Calculated properties

Formula, Space group, Case, Method, Remark, Result
tetragonal Sc2GeSe4, I4_1/amd, "In substituting for Ge (In_Ge), 1 in 4", HSE06, doubtful: it includes the strain energy of another functional's geometry, ΔE_sub -0.76 eV
triclinic C24H16Cd2N18, P-1, -, HSE06, -, calculated smallest direct gap 2.73 eV; calculated Eg (with SOC) 2.70 eV
scheelite LiYF4, -, at 600 K, r²SCAN, -, intragranular κ_lat along the a axis (grain size 100 nm) 2.3 W/m·K; b-axis lattice thermal conductivity of a single 100 nm grain 2.3 W/m·K; lattice thermal conductivity κL of an individual 100 nm crystallite along the c axis 3.0 W/m·K
monoclinic Tl2CO3, C2/m, -, r2SCAN+rVV10, -, max. phonon frequency 1457 1/cm; maximum ωLO(Γ) 1457 1/cm; first moment of the normalized phonon density of states 403 1/cm; TD derived from the average phonon frequency 772 K; maximum phonon gap 440 1/cm; zero-point vibrational energy 74.9 meV per atom